First-principles data

MnCoGa (P-3m1), double counting: fixed, kelvin: 600; r2SCAN+DMFT at 600 K with a fixed double counting; percentage of magnetic-ion-derived states at the poorer edge of the DMFT gap Eg, reported as 0 if Eg is zero or set by a wide band: 0.00 %
Mg2CdSb2 (P3m1); r2SCAN+rVV10; mean net atomic charge of Mg from Bader analysis: 1.59 e; mean net atomic charge of Cd from Bader analysis: 0.20 e; mean net atomic charge of Sb from Bader analysis: -1.68 e